Calculations on CsMgVO4 (P2_1/m, monoclinic) with r2SCAN yield an effective mass of electrons along the crystallographic b axis of 2.3 m0, a me* at 2° from a of 7.5 m0 and an electron effective mass along a direction 2° from the reciprocal axis c* of 41 m0.
Calculations on NaCoPO4 (P21/c) with r²SCAN+U yield a me* at 7° from a of 8.9 m0, an electron effective mass along a direction 7° from the reciprocal axis c* of 14 m0 and an effective mass of electrons along the crystallographic b axis of 26 m0.